In11Te16 in P-4m2, no. 115 by r2SCAN+rVV10 -> 5s-projected local density of states at the Fermi level per eV per indium atom 0.13, 5p-projected local density of states at the Fermi level per eV per indium atom 0.059, 5s-projected local density of states at the Fermi level per eV per tellurium atom 0.013, 5p-projected local density of states at the Fermi level per eV per tellurium atom 0.11